r²SCAN+U predicts that CsCrF3 in I4/mcm has a conduction-band effective mass of 2.60 m0.
r²SCAN+rVV10 predicts that FrMgI3 in P63/mmc has a conduction-band effective mass of 0.46 m0.
r²SCAN+rVV10 predicts that C30H20Cl2 in P-1, #2 has a conduction-band effective mass of 3.60 m0.
r²SCAN+rVV10 gives PuH2Br6 in C2/c, #15 a conduction-band effective mass of 42.00 m0.
r²SCAN+rVV10 predicts that K4BaV2S8 in Ibam has a conduction-band effective mass of 4.60 m0.
r²SCAN gives La2PuN4 in Pbam, #55 a conduction-band effective mass of 2.40 m0.
r²SCAN+rVV10 predicts that ScPSe3S in P-1, #2 has a conduction-band effective mass of 0.98 m0.
PBEsol+D3(BJ) predicts that orthorhombic zinc germanium dinitride in Pna21, #33 (under uniaxial strain of +1% in the [001] direction) has a conduction-band effective mass of 0.18 m0.
r²SCAN+rVV10 gives C21H16O2S in P1, #1 a conduction-band effective mass of 14.00 m0.
r²SCAN predicts that Cd6S5Te in Cm has a conduction-band effective mass of 0.13 m0.
r²SCAN predicts that KLiMgS2 in I-4m2 has a conduction-band effective mass of 0.33 m0.
r²SCAN gives YNbN2O in Pmc21, #26 a conduction-band effective mass of 1.08 m0.
DFT-LDA predicts that Li5InO4 in P2/m, #10 has a conduction-band effective mass of 0.52 m0.
r²SCAN predicts that K3Li2NbF9 in P-3m1, #164 has a conduction-band effective mass of 38.00 m0.
r²SCAN+rVV10 predicts that SnSiSe3 in P21/c, #14 has a conduction-band effective mass of 0.83 m0.
HSE06+D3(BJ) gives elemental nitrogen (N) in P-1, #2 (at p = 1 GPa) a conduction-band effective mass of 1.04 m0.
MS2 gives CaCP2 in R-3m, #166 a conduction-band effective mass of 0.71 m0.
r²SCAN gives Rb3Bi(PO4)2 in P-3m1, #164 a conduction-band effective mass of 0.61 m0.
GGA-PBEsol predicts that Cs2KOCl in P4/mmm, #123 has a conduction-band effective mass of 0.38 m0.
TASK gives InAlBP3 in Pmn21, #31 a conduction-band effective mass of 0.38 m0.
r²SCAN+U+rVV10 gives cubic Cs2AgCrCl6 a conduction-band effective mass of 0.89 m0.
r²SCAN gives K2ZnCr2O8·2H2O in C2/c, #15 a conduction-band effective mass of 6.30 m0.
GGA-PBEsol predicts that BeZn2S3 in Imm2 has a conduction-band effective mass of 0.23 m0.
GGA-PBEsol predicts that Sr2Ca4TeSe5 in C2/m, #12 (remark: doubtful: it relaxed to a cell whose proportions differ from the given one's by over 8%) has a conduction-band effective mass of 0.37 m0.
r²SCAN+rVV10 gives C16H18 in C2/c, #15 a conduction-band effective mass of 2.40 m0.
r²SCAN+rVV10 predicts that Rb3Nd2HoTe6 in C2/m, #12 has a conduction-band effective mass of 0.50 m0.
r²SCAN+U predicts that AlCrUO6 in P-31c, #163 has a conduction-band effective mass of 50.00 m0.
r²SCAN+rVV10 predicts that Na2PaNp2Se6 in C2/m has a conduction-band effective mass of 1.50 m0.
HSE predicts that AgCuCdSnSeS3 in P1, #1 has a conduction-band effective mass of 0.14 m0.
r²SCAN+rVV10 gives K3Ac2BiS6 in C2/m, #12 a conduction-band effective mass of 0.81 m0.
HSE predicts that Ru3IrO8 in Immm, #71 has a conduction-band effective mass of 0.60 m0.
r²SCAN predicts that CsZnCuSe2 in Cmme has a conduction-band effective mass of 0.41 m0.